1. IrCo2Ni (P4/mmm): r²SCAN (remark: not the ground state) net moment 5.34 μB/formula unit